| Compound | Symmetry | Method | Result |
|---|---|---|---|
| MgCdSSe | P3m1 | MACE-MPA-0 (machine-learned potential) | unit cell volume 320.7 Å³; number of formula units Z 3 |
| Mg6SnSiO2 | P4/mmm | PBEsol | unit cell volume 155.2 Å³; number of formula units Z 1 |
| KLaF4 | P21/m | r²SCANh | unit cell volume 190.8 Å³; number of formula units Z 2 |
| TaRhNi4 | F-43m | rMS-RPBEl | unit cell volume (Z = 4) 286.3 Å³ |
| TiP2 | Cmc2_1 | r²SCAN | cell volume V 190.9 Å³; number of atoms in the cell 12; volume per atom 15.91 Å³ |
| Y2MgHfS6 | P2_1/c | r²SCAN | cell volume V (20 atoms) 422.0 Å³ |
| Sr2PaP3 | C2/m | r²SCAN+rVV10 | cell volume 638.9 Å³; number of formula units Z 4 |
| Ti4NbN5 | Immm | PET-OMat-S (machine-learned potential) | unit cell volume 198.3 Å³; number of formula units Z 2 |
| Na2O | Fm-3m | r²SCAN | unit-cell volume 166.2 Å³; number of formula units Z 4; volume per atom 13.85 Å³ |
| AgAlP2Se5S | P1 | BEEF-vdW | unit-cell volume 253.6 Å³; number of atoms in the cell 10 |
| Ti5TaAlSnO | Pmn2_1 | PBEsol | unit cell volume (18 atoms) 276.5 Å³ |
| GeSnO4 | P2/c | PET-OMAD-S (machine-learned potential) | unit cell volume 126.2 Å³; number of formula units Z 2; volume per atom 10.52 Å³ |
| Sn2GeSi5 | P3m1 | HISS+SOC | cell volume V 187.7 Å³; number of atoms in the cell 8 |
| Zn2Hg2S2TeSe | Pm | PBE | unit cell volume (8 atoms) 213.5 Å³; volume per atom 26.69 Å³ |
| Pb2CdSe3 | P-3m1 | PBEsol | volume of the conventional unit cell 157.0 Å³; number of atoms in the cell 6 |
| half-Heusler NbFeSb | - | r²SCAN | unit-cell volume 208.2 Å³; number of atoms in the cell 12; volume per atom 17.35 Å³ |
| Ba2Co2AlF11 | P32 | r²SCAN+U | unit-cell volume 655.7 Å³; number of atoms in the cell 48; volume per atom 13.66 Å³ |
| H2Zn2O3 | P-3m1 | rev-vdW-DF2 | unit cell volume 61.94 Å³; number of formula units Z 1 |
| Sn2PtTe6 | P-3m1 | r²SCAN+rVV10 | cell volume 267.5 Å³; number of atoms in the cell 9 |
| perovskite NaSbO3 | Pnma | r²SCAN | conventional cell volume (Z = 4) 226.0 Å³ |
| Mg2ZrO4 | C2/m | HSE06 | cell volume V (14 atoms) 179.9 Å³ |
| Ga(NH2)F2 | Imm2 | r²SCAN+rVV10 | volume of the unit cell 116.8 Å³; number of atoms in the cell 12 |
| BiCdPuO6 | P-31c | r²SCAN+U | conventional cell volume 263.0 Å³; number of formula units Z 2 |
| Cd2HgSeTe2 | P1 | LDA | unit cell volume (6 atoms) 189.5 Å³ |
| vacancy-ordered double perovskite Cs2SnCl6 | Fm-3m | PBE | unit-cell volume (36 atoms) 1246 Å³; volume per atom 34.60 Å³ |
| SiGe | P-6m2 | PBE | unit cell volume 175.9 Å³; number of formula units Z 4 |
| Ca8Pt | Fm-3m | r²SCAN | cell volume 1423 Å³; number of atoms in the cell 36; volume per atom 39.53 Å³ |
| chalcostibite CuSbS2 | Pnma | r²SCAN | cell volume 334.7 Å³; number of formula units Z 4 |
| half-Heusler LiZnAs | F-43m | HSEsol | conventional cell volume (Z = 4) 202.4 Å³ |
| Tl3VS4 | I-43m | PBE+U | cell volume V (16 atoms) 454.6 Å³ |
| CeRuTe | F-43m | r²SCAN | volume of the unit cell 283.3 Å³; number of atoms in the cell 12 |
| AlIn3N4 | P-43m | r²SCAN | unit cell volume 113.0 Å³; number of formula units Z 1 |